Calculated properties

compound & space group & method & result \\
\hline
Mg2ScNbO6 & P4/mmm & DFT (r2SCAN) & unit cell volume (Z = 1) 125.2 Å³ \\
NaTiIO6 & P-31c & DFT (r2SCAN) & volume of the conventional unit cell (18 atoms) 232.7 Å³ \\